Simulation summary

ordered LaGa₀.₅Al₃.₅ in P-4m2, tetragonal, neutral gallium antisite on the lanthanum site, 30-atom supercell
functional: MS1
density of states within about 0.4 eV of the Fermi level: 0.415 states/eV per atom

Al₄PtIr₃ in P4/mmm, tetragonal
functional: MVS
density of states within about 0.4 eV of the Fermi level: 0.155 states/eV per atom

Chevrel-phase Mo₆SrSe₈
functional: mBEEF
density of states within about 0.4 eV of the Fermi level: 0.383 states/eV per atom

δ-SnAu in P6₃/mmc, hexagonal, substitutional yttrium impurity at the tin site, 6.25% Y-doped
functional: optB88-vdW
density of states within about 0.4 eV of the Fermi level: 0.367 states/eV per atom

NiRuW₂ in P4/mmm, tetragonal, substitutional copper impurity at the ruthenium site, 1/8 substitution
functional: vdW-DF-C09
density of states within about 0.4 eV of the Fermi level: 0.629 states/eV per atom

Cr₄Ba₂As₄N in Pmmm, orthorhombic, spin polarization neglected
functional: DFT-r2SCAN
density of states within about 0.4 eV of the Fermi level: 0.861 states/eV per atom
energy relative to the ferromagnetic start: 719.7 meV per Cr atom

InCdAg₃Au₄ in Cm, monoclinic
functional: DFT-r2SCAN
density of states within about 0.4 eV of the Fermi level: 0.289 states/eV per atom
shear modulus (Hill average): 21.71 GPa
Young's modulus (Hill average): 61.26 GPa
Poisson's ratio (Hill average): 0.411
longitudinal speed of sound in a polycrystal: 3.240 km/s
transverse speed of sound in a polycrystal: 1.260 km/s

ordered ScAs₀.₅Sb₀.₅ in P4/mmm, tetragonal
functional: rMS-RPBEl
density of states within about 0.4 eV of the Fermi level: 0.150 states/eV per atom

RuCaB in P4/nmm, tetragonal, neutral ruthenium-site vacancy, 24-atom supercell
functional: DFT-PBEsol
density of states within about 0.4 eV of the Fermi level: 0.580 states/eV per atom

Sn₁₂AuPd₆ in R-3, rhombohedral, neutral tin-site vacancy (4-fold site), 38-atom supercell
functional: DFT-r2SCAN
density of states within about 0.4 eV of the Fermi level: 0.427 states/eV per atom

ordered Sn₁.₅Si₁.₅C₄ in R3m, rhombohedral, external pressure of 6 GPa
functional: DFT-PBEsol
density of states within about 0.4 eV of the Fermi level: 0.060 states/eV per atom

ordered Mn₂CoSn₀.₅Si₀.₅ in P-4m2, tetragonal, m/n superlattice, m = 1, n = 1
functional: DFT-r2SCAN
density of states within about 0.4 eV of the Fermi level: 0.824 states/eV per atom
spin polarisation near the Fermi level: -40.76 %
largest spin moment on one atom: 3.252 μB